Formula; Symmetry; System; Theory; Remark; E_bind (single O interstitial) [eV]
brownmillerite Sr2Fe2O5; #46; native O interstitial (O_i); r2SCAN+U; may include the filling of a band; -0.03